Calculated properties

formula; symmetry; system; method; remark; result
Be2SnSiP4; I-4; (123) surface; r2SCAN meta-GGA; may be polar; specific surface energy 1.18 J/m2
MoRh2Al5; Cm; -; r2SCAN meta-GGA; -; ΔHf -0.53 eV per atom
BaAu2GaSn; I-4m2; -; r2SCAN meta-GGA; -; maximum ρλ over the transport axes 32.7 ×10⁻¹⁶ Ω m²
Sc2AsTe; R-3m; -; r2SCAN+rVV10; -; volume per atom 22.7 Å3/atom
SnNb2WO8; Amm2; -; r2SCAN meta-GGA; -; "crystal density 6.39 g cm⁻³; cohesive energy Ec 6.22 eV per atom"
CaAu2Al3; C2/m; -; r2SCAN meta-GGA; -; "λ_dip (reflectance) 450 nm; reflectivity at the dip wavelength 46 %"
BaNb2O6; Pbam; -; r2SCAN meta-GGA; -; "Ba 5p orbital occupancy per atom 5.9; occupied Ba 5p band centre relative to the VBM -10.35 eV; Nb 4d orbital occupancy per atom 2.5; occupied Nb 4d band centre relative to the VBM -3.69 eV; O 2p orbital occupancy per atom 4.9; occupied O 2p band centre relative to the VBM -2.29 eV"
Ti2Se3; C2/m; -; r2SCAN meta-GGA; -; "avg. Bader vol. (Ti) 10.3 Å^3; avg. Bader vol. (Se) 27.6 Å^3"
ZrIrPdGa; I-4m2; -; r2SCAN meta-GGA; -; "unscreened Drude plasma energy 1.89 eV; lowest unscreened intraband plasma energy over electric-field directions 1.66 eV; lowest volume plasmon energy Ep 14.38 eV; solar absorptance of an opaque sample 45 %; luminous transmittance T_lum for a 10 nm thin film 17 %; width of the energy range where the principal components of Re ε differ in sign 0.00 eV"
bismuth oxyselenide (101) [I4/mmm] on a lead titanate (100) [P4mm] substrate; -; -; r2SCAN+rVV10 with HSE06 band edges; -; valence band step from the substrate to the film 0.79 eV
LaPdO3; Pnma; -; r2SCAN meta-GGA; -; "principal EFG component Vzz at the La site -9.87 ×10²¹ V/m²; ηQ(La) 0.24; modulus of the lanthanum nuclear quadrupole coupling e²Qq/h 49.1 MHz; highest pure quadrupole resonance frequency of lanthanum 10.5 MHz"
CsGaSn2F8; P-1; -; r2SCAN meta-GGA; -; "hole effective mass at 10 degrees from the crystallographic c direction 1.2 m_0; hole eff. mass (21° from [1−10]) 2.2 m_0; hole eff. mass (20° from [110]) 15 m_0"
Ti2GaC MAX phase; P6_3/mmc; neutral carbon vacancy, C-rich limit; r2SCAN meta-GGA; -; E_form 3.40 eV
Sc2ZrTiO; P4/mmm; -; r2SCAN with spin–orbit coupling; -; "magnetocrystalline anisotropy constant -0.079 MJ/m³; magnetocrystalline anisotropy energy -0.044 meV per magnetic atom"
CsTlAg2Br4; I222; -; r2SCAN+rVV10; -; "mh* along b 0.52 m_0; a-axis hole effective mass 0.61 m_0; hole effective mass along c 2.0 m_0"
CeMoO4Cl; Pc; -; r2SCAN+U; -; "minimum Mo–O interatomic distance 1.74 Å; minimum Ce–O interatomic distance 2.46 Å; minimum Ce–Cl interatomic distance 2.98 Å"
monoclinic distrontium silicate; -; nitrogen at the oxygen position, Wyckoff site 4e at 0.29, 0.0, 0.57, growth conditions giving the lowest defect formation energy; r2SCAN with HSE06 band edges; -; E_form (EF at midgap) 1.54 eV
Rb2NaUCl8; P2/m; -; r2SCAN+U shifted to the HSE06 gap; -; "static refractive index n(0) 1.62; optical dielectric constant 2.62; RI at 589 nm 1.68; Δn(λ → ∞) 0.026; optical anisotropy Δn (589 nm) 0.043; direct absorption edge (α = 1 μm⁻¹) 2.37 eV"
(311)-oriented AuInCr4S8 surface; F-43m; top layer a half layer of S, then Cr, 2 S, S, S and Au, from the bulk band edges; HSE06 hybrid DFT; -; E_vac − E_CBM 5.39 eV
C9H7NO4Zn; C2/c; chlorine at the oxygen position, 8f site at (0.06, 0.1, 0.57), in equilibrium with the host's decomposition products; r2SCAN+rVV10 with HSE06 band edges; further charges may be stable; "formation energy at the VBM for charge state +1 0.34 eV; formation energy at the VBM for charge state 0 3.17 eV; formation energy at the VBM for charge state -1 8.55 eV"
FrPbCl3; P4/mbm; -; r2SCAN+rVV10; -; "formation energy relative to the convex hull 2 meV/atom; crystal density 5.04 g cm⁻³; E_form (SOC) -1.742 eV per atom"
calcium carbodiimide (CaCN2); R-3m; lithium at the calcium position; r2SCAN with HSE06 band edges; further charges may be stable; "E_ZPL (electron capture, initial charge 0) 3.87 eV; structural relaxation energy after a defect of charge 0 captures an electron 0.72 eV; mean phonon energy Eph for capture of an electron by the 0 charge state 65 meV; Huang–Rhys factor (lower bound) for electron capture in the 0 charge state 11.1; classical NMP barrier (e⁻ capture, initial charge state 0) 3.45 eV; Eem (radiative e⁻ capture, initial charge 0) 3.15 eV"
NaLiCdO2; P3m1; under biaxial strain of +1.5% in the (11-20) plane; r2SCAN meta-GGA; -; "unit-cell parameter a 3.412 Å; cell length c 6.328 Å; crystal density 4.597 g cm⁻³; mean nearest-neighbour (NN) spacing 2.146 Å; shortest O–neighbor distance in the first coordination shell 1.954 Å; distance from O to its farthest first-shell neighbor 2.435 Å"
K2TlTaSe4; I-42m; under biaxial strain of -3.6% in the (001) plane; r2SCAN meta-GGA; -; (001) out-of-plane strain 1.112 %
YAuTe2; Cm; -; r2SCAN+rVV10; -; "formation energy relative to the convex hull 43 meV/atom; cohesive energy Ec 4.32 eV per atom; crystal density 7.53 g cm⁻³; E_form (SOC) -1.026 eV per atom"
(12-31)-oriented Ce2Co12P7 surface; P-6; -; the study of a molecule's splitting in DFT (r2SCAN, on a path from the gas that only a learned potential relaxed); on the CoP2 side of (12−31); H2 dissociation barrier starting from the gas-phase molecule at the r2SCAN level 0 eV
Ba2Au4InBi3; P-4m2; -; HSE06 hybrid DFT; -; calculated VBM–CBM gap 0.00 eV
(100)-oriented MnSn4Te5 surface; I4; top layer Te, then Sn, from the bulk band edges; HSE06 hybrid DFT; -; valence band maximum below the vacuum level 4.22 eV
ordered Ga0.2Al0.8P; Imm2; silicon at the aluminum position, 4d site at (0, 0.4, 0); HSE06 hybrid DFT; -; "ε(+1/0) − Ev 2.23 eV; Ec − ε(+1/0) 0.05 eV"
La2N; P-3m1; -; r2SCAN+rVV10; -; maximum ρλ over the transport axes 34.2 ×10⁻¹⁶ Ω m²
LaAuSbBi; Pmm2; -; DFT (PBEsol); -; "unit-cell parameter a 4.542 Å; unit cell dimension b 4.545 Å; cell length c 10.11 Å; crystal density 10.61 g cm⁻³; mean nearest-neighbour (NN) spacing 3.059 Å; avg. distance from La to its 12 NNs 3.360 Å"
Ca4BiTe2Br; I4/mmm; pressure: 1 GPa; PBEsol0; -; calculated VBM–CBM gap 2.22 eV